Calculated properties

## amorphous Co38Fe38B24
DFT-r2SCAN results
remark: a learned potential made the glass
vibrational entropy at 300 K: 2.92 k_B per atom
zero-point vibrational energy: 50.9 meV/atom

## Cu7Mn11O24 [P1]
r²SCAN+U results
energy above the ground-state hull: 26 meV/atom
DOS at the Fermi level: 0.18 per eV per atom
bare linear specific-heat coefficient γ_b: 18.1 mJ/(mol K²)
ρ_calc: 5.44 g/cm³

## LaPtCuAl5 [Imm2]
DFT-r2SCAN results
energy above the ground-state hull: 18 meV/atom
cohesion energy: 4.63 eV/atom
DOS at the Fermi level: 0.31 per eV per atom
bare linear specific-heat coefficient γ_b: 5.84 mJ/(mol K²)
ρ_calc: 6.10 g/cm³
formation energy per atom including spin-orbit coupling: -0.691 eV/atom

## SrZnNiO3 [Pmmm]
PET-OMat, harmonic, on a structure that the potential relaxed and DFT didn't results
upper edge divided by lower edge of the lowest-frequency gap in the phonon spectrum computed with a machine-learning force field (1 without a gap): 1
MLIP zero-point energy E_ZPE: 48.2 meV/atom
MLIP vibrational entropy S_vib at 298 K: 150.0 J/(mol K)

## Pu2Br3F [C2/m]
r²SCAN+rVV10 results
energy above the ground-state hull: 72 meV/atom
cohesion energy: 4.36 eV/atom
DOS at the Fermi level: 0.64 per eV per atom
bare linear specific-heat coefficient γ_b: 9.00 mJ/(mol K²)
ρ_calc: 7.08 g/cm³
formation energy per atom including spin-orbit coupling: -2.155 eV/atom

## Sc14HfNb [Amm2]
DFT-r2SCAN results
energy above the ground-state hull: 70 meV/atom
cohesion energy: 4.25 eV/atom
DOS at the Fermi level: 1.02 per eV per atom
bare linear specific-heat coefficient γ_b: 38.6 mJ/(mol K²)
ρ_calc: 3.87 g/cm³
formation energy per atom including spin-orbit coupling: 0.069 eV/atom

## FeCoGa2 [I4/mmm]
DFT-r2SCAN results
energy above the ground-state hull: 103 meV/atom
cohesion energy: 3.85 eV/atom
DOS at the Fermi level: 0.29 per eV per atom
bare linear specific-heat coefficient γ_b: 2.76 mJ/(mol K²)
ρ_calc: 8.67 g/cm³

## amorphous Ta0.72Zr0.28O2.36
r²SCAN+rVV10 results
remark: a learned potential made the glass
vibrational entropy at 300 K: 2.42 k_B per atom
zero-point vibrational energy: 70.8 meV/atom

## SrCaRh [Cmce]
DFT-r2SCAN results
energy above the ground-state hull: 53 meV/atom
cohesion energy: 3.35 eV/atom
DOS at the Fermi level: 0.39 per eV per atom
bare linear specific-heat coefficient γ_b: 2.73 mJ/(mol K²)
ρ_calc: 4.18 g/cm³

## CrFe2Co [P4/mmm]
DFT-r2SCAN results
energy above the ground-state hull: 224 meV/atom
cohesion energy: 4.29 eV/atom
DOS at the Fermi level: 0.63 per eV per atom
bare linear specific-heat coefficient γ_b: 5.92 mJ/(mol K²)
ρ_calc: 7.89 g/cm³

## Y3MgRhIr2Zn2 [Amm2]
DFT-r2SCAN results
energy above the ground-state hull: 7 meV/atom
cohesion energy: 4.81 eV/atom
DOS at the Fermi level: 0.48 per eV per atom
bare linear specific-heat coefficient γ_b: 10.08 mJ/(mol K²)
ρ_calc: 8.68 g/cm³
formation energy per atom including spin-orbit coupling: -0.715 eV/atom

## amorphous Si91Mg9 oxynitride with 60% N
r²SCAN+rVV10 results
remark: a learned potential made the glass
vibrational entropy at 300 K: 1.38 k_B per atom
zero-point vibrational energy: 107 meV/atom

## VCrP2 [P-3m1]
DFT-r2SCAN results
energy above the ground-state hull: 0.0 meV/atom
cohesion energy: 4.48 eV/atom
DOS at the Fermi level: 0.16 per eV per atom
bare linear specific-heat coefficient γ_b: 1.48 mJ/(mol K²)
ρ_calc: 4.84 g/cm³

## La3MnSi2 [Pnma]
DFT-r2SCAN results
energy above the ground-state hull: 9 meV/atom
cohesion energy: 4.66 eV/atom
DOS at the Fermi level: 0.49 per eV per atom
bare linear specific-heat coefficient γ_b: 6.90 mJ/(mol K²)
ρ_calc: 5.38 g/cm³

## Cs4Au7Sn2 [R-3m]
DFT-r2SCAN results
energy above the ground-state hull: 0.0 meV/atom
cohesion energy: 2.98 eV/atom
DOS at the Fermi level: 0.24 per eV per atom
bare linear specific-heat coefficient γ_b: 7.3 mJ/(mol K²)
ρ_calc: 8.69 g/cm³
formation energy per atom including spin-orbit coupling: -0.410 eV/atom

## Sc6GeP2Te3 [C2/m]
DFT-r2SCAN results
energy above the ground-state hull: 30 meV/atom
cohesion energy: 4.92 eV/atom
DOS at the Fermi level: 0.39 per eV per atom
bare linear specific-heat coefficient γ_b: 11.0 mJ/(mol K²)
ρ_calc: 4.87 g/cm³
formation energy per atom including spin-orbit coupling: -1.444 eV/atom